Calculated properties

When Rb2ZrTe3 (P21/c) is calculated with r2SCAN+rVV10, the compression modulus is 16 GPa.
We ran DFT-r2SCAN on CaYAlO4 (I4mm) and found that its compression modulus is 180 GPa.
When YCu4Al2 (I4/mmm) is calculated with PET-MAD-S 1.6 (machine-learned potential), the compression modulus is 109 GPa.
We ran DFT-r2SCAN on hexagonal YGaO3 (P63cm) and found that its compression modulus is 174 GPa.
We ran DFT-r2SCAN on ErNiAl2 (Cmcm) and found that its compression modulus is 102 GPa.
We ran DFT-r2SCAN on W2CoP3 (C2/m) and found that its compression modulus is 203 GPa.
We ran DFT-r2SCAN on Nb14S5 (Pnma) and found that its compression modulus is 196 GPa.
We ran SevenNet-l3i5 (machine-learned potential) on Zn5HgSe3Te3 (P3m1) and found that its compression modulus is 46 GPa.
When Chevrel-phase Mo3Se4 is calculated with DFT-r2SCAN, the compression modulus is 32 GPa.
We ran DFT-r2SCAN on CoNiGe4 (R-3m) and found that its compression modulus is 130 GPa.
We ran DFT-r2SCAN on YCoAl (Pnma) and found that its compression modulus is 82 GPa.
We ran DFT-r2SCAN on LaRhIrGe2 (P4/nmm) and found that its compression modulus is 151 GPa.
We ran DFT (LDA) on Ca2CdI6 (P-31m) and found that its compression modulus is 16 GPa.
When Mn5Co3 (P4/mmm) is calculated with DFT-r2SCAN, the compression modulus is 145 GPa.
When Mg6ZrS8 (Fm-3m) is calculated with DFT-r2SCAN, the compression modulus is 68 GPa.
We ran DFT-r2SCAN on Ti3Sb4O12 (I-43d) and found that its compression modulus is 28 GPa.
When InS (R3m) is calculated with DFT-r2SCAN, the compression modulus is 24 GPa.
When Sc2PTe (R-3m) is calculated with DFT-r2SCAN, the compression modulus is 84 GPa.
We ran DFT-r2SCAN on NaHoS2 (R-3m) and found that its compression modulus is 51 GPa.
When Mo2AlN (P-6m2) is calculated with PET-MAD-S 1.6 (machine-learned potential), the compression modulus is 198 GPa.
We ran DFT-r2SCAN on HfMoAl (Imma) and found that its compression modulus is 163 GPa.
We ran r2SCAN+U on LuNiO3 (P21/c) and found that its compression modulus is 201 GPa.
When MgCo3B2 (P6422) is calculated with DFT-r2SCAN, the compression modulus is 198 GPa.
We ran r2SCAN+rVV10 on MgHf3O (Pm-3m) and found that its compression modulus is 134 GPa.